Calculations on a Cu-on-Pt substitution (Cu(Pt)) in InPdPtY (No. 216) (1/8 substitution) with DFT (PBEsol) yield a substitution energy of 1.31 eV.
With r2SCAN+rVV10, we obtain for tetragonal TaTe4(100)/cubic RbCl(100) (remark: this method failed a lab check: work of separation) a work of separation of 0.20 J/m².